Simulation summary

r²SCAN predicts that Sr<sub>2</sub>CuGaO<sub>3</sub>S [P4/nmm] has a Δa/a (%) per 1% ΔV/V of 0.27 and a per cent change in c-axis length for a unit-cell volume change of 1 per cent of 0.46.
r²SCAN gives Zn<sub>2</sub>SnSiAs<sub>4</sub> [I-4] a Δa/a (%) per 1% ΔV/V of 0.34 and a per cent change in c-axis length for a unit-cell volume change of 1 per cent of 0.32.
r2SCAN+U gives AlMoO4 [Cmmm] a Δa/a (%) per 1% ΔV/V of 0.31, a relative change in lattice constant b (%) for a volume expansion of 1% of 0.32 and a per cent change in c-axis length for a unit-cell volume change of 1 per cent of 0.37.
r²SCAN predicts that Cu<sub>2</sub>BeGeSe<sub>4</sub> [I-42m] has a Δa/a (%) per 1% ΔV/V of 0.35 and a per cent change in c-axis length for a unit-cell volume change of 1 per cent of 0.29.
r²SCAN predicts that ScPtAl [Pnma] has a Δa/a (%) per 1% ΔV/V of 0.50, a relative change in lattice constant b (%) for a volume expansion of 1% of 0.24 and a per cent change in c-axis length for a unit-cell volume change of 1 per cent of 0.26.
r²SCAN predicts that Ir<sub>5</sub>B<sub>4</sub> [P6<sub>3</sub>/mmc] has a Δa/a (%) per 1% ΔV/V of 0.24 and a per cent change in c-axis length for a unit-cell volume change of 1 per cent of 0.51.
r²SCAN predicts that Ca3Lu4O9 [R3] has a Δa/a (%) per 1% ΔV/V of 0.33 and a per cent change in c-axis length for a unit-cell volume change of 1 per cent of 0.33.
r2SCAN+U gives Ba3NiTa2O9 [P-3m1] a Δa/a (%) per 1% ΔV/V of 0.34 and a per cent change in c-axis length for a unit-cell volume change of 1 per cent of 0.33.
r²SCAN predicts that La<sub>2</sub>MgRuO<sub>6</sub> [R-3] has a Δa/a (%) per 1% ΔV/V of 0.30 and a per cent change in c-axis length for a unit-cell volume change of 1 per cent of 0.40.
r²SCAN predicts that CaZn<sub>2</sub>As<sub>2</sub> [P-3m1] has a Δa/a (%) per 1% ΔV/V of 0.30 and a per cent change in c-axis length for a unit-cell volume change of 1 per cent of 0.39.
r²SCAN gives SrCu3O4 [Cmmm] a Δa/a (%) per 1% ΔV/V of 0.10, a relative change in lattice constant b (%) for a volume expansion of 1% of 0.09 and a per cent change in c-axis length for a unit-cell volume change of 1 per cent of 0.81.
r²SCAN predicts that Sc6WO12 [R-3] has a Δa/a (%) per 1% ΔV/V of 0.35 and a per cent change in c-axis length for a unit-cell volume change of 1 per cent of 0.30.
r2SCAN+rVV10 predicts that W<sub>2</sub>MoSe<sub>2</sub>S<sub>4</sub> [P-6m2] has a Δa/a (%) per 1% ΔV/V of 0.11 and a per cent change in c-axis length for a unit-cell volume change of 1 per cent of 0.79.
r²SCAN gives BaDy<sub>2</sub>PdO<sub>5</sub> [P4/mbm] a Δa/a (%) per 1% ΔV/V of 0.36 and a per cent change in c-axis length for a unit-cell volume change of 1 per cent of 0.28.
r²SCAN predicts that La3Rh4Ge4 [Immm] has a Δa/a (%) per 1% ΔV/V of 0.46, a relative change in lattice constant b (%) for a volume expansion of 1% of 0.23 and a per cent change in c-axis length for a unit-cell volume change of 1 per cent of 0.30.